Formula, Symmetry, Functional, Phonon cutoff frequency [cm-1], Phonon band centre [cm-1], Debye temperature ΘD based on the mean phonon frequency ⟨ω⟩ [K], Widest phononic band gap [cm-1], Zero-point energy [meV atom⁻¹], Constant-volume specific heat capacity at 298 K [J/g·K]
potassium lead hexanitronickelate(II), "Fm-3, No. 202", r²SCAN+U, 1398, 457, 876, 488, 84.9, 0.626